Simulation summary

## NiCo5Al2 in #139
HSE06 results
remark: another spin order may be lower
total magnetic moment per formula unit: 8.35 μB

## TiCrSi3C5 in #156
HISS results
remark: another spin order may be lower
total magnetic moment per formula unit: 2.0 μB

## Al2GeTe in #122
HSE06 results
total magnetic moment per formula unit: 0.00 μB

## PtLiCs in #194
PBE results
total magnetic moment per formula unit: 0.00 μB

## Al2Sr2O5 in #164
r2SCAN results
total magnetic moment per formula unit: 0.00 μB

## TbS2 in #14
r2SCAN+rVV10 results
remark: 4f moments left out
total magnetic moment per formula unit: 0.00 μB

## PdCaSr in #14
r2SCAN results
total magnetic moment per formula unit: 0.00 μB

## WCsH2F8 in #2
r2SCAN+U results
total magnetic moment per formula unit: 1.00 μB

## Mn2SeTe in #21
PBEsol results
total magnetic moment per formula unit: 0.00 μB

## InScMnSe3 in #63
r2SCAN+rVV10 results
total magnetic moment per formula unit: 0.00 μB

## Sn2V2S7Se in #156
optB86b-vdW results
remark: another spin order may be lower
total magnetic moment per formula unit: 2.03 μB

## Fe4ReV5 in #123
rVV10 results
remark: another spin order may be lower
total magnetic moment per formula unit: 3.24 μB

## Ta3ZrC4 in #166
r2SCAN results
total magnetic moment per formula unit: 0.00 μB

## CdMgSr3Sb2Te2 in #10
r2SCAN+rVV10 results
total magnetic moment per formula unit: 0.00 μB

## CuNaSe2 in #14
r2SCANh results
total magnetic moment per formula unit: 0.00 μB

## MnTi2ScO6 in #146
r2SCAN results
remark: other calculations of this phase find no net moment
total magnetic moment per formula unit: 6.0 μB

## Pd3K2S6 in #12
r2SCAN+rVV10 results
total magnetic moment per formula unit: 0.00 μB

## Ti6CdN4 in #63
r2SCAN+rVV10 results
total magnetic moment per formula unit: 0.00 μB

## VCrCl4I2 in C2/m
r2SCAN results
remark: not the ground state
total magnetic moment per formula unit: 5.00 μB

## Ta2Ti4C4As3 in #187
r2SCAN results
total magnetic moment per formula unit: 0.00 μB

## ZnTiF6 in Fm-3m
r2SCAN results
total magnetic moment per formula unit: 0.00 μB

## Ti15PtO32 in #5
r2SCAN results
total magnetic moment per formula unit: 0.00 μB

## cinnabar HgTe
r2SCAN+rVV10 results
total magnetic moment per formula unit: 0.00 μB

## Al6Fe2SrSi3 in #191
r2SCAN results
total magnetic moment per formula unit: 0.00 μB

## CsBr7 in #166
HSEsol results
total magnetic moment per formula unit: 0.00 μB

## Na3CoB2O6 in #2
r2SCAN results
total magnetic moment per formula unit: 0.00 μB

## ilmenite NaSbO3
r2SCAN+rVV10 results
total magnetic moment per formula unit: 0.00 μB

## Ni3BP in #63
PBE results
total magnetic moment per formula unit: 0.00 μB

## Ni2CuBiO6 in #58
r2SCAN+U+rVV10 results
total magnetic moment per formula unit: 0.00 μB

## Fe5Ge in #123
AM05 results
total magnetic moment per formula unit: 11.50 μB

## NiMg2Nd in #63
r2SCAN results
remark: 4f moments left out
total magnetic moment per formula unit: 0.00 μB

## ZnCu4Ir in #65
PBE results
total magnetic moment per formula unit: 0.00 μB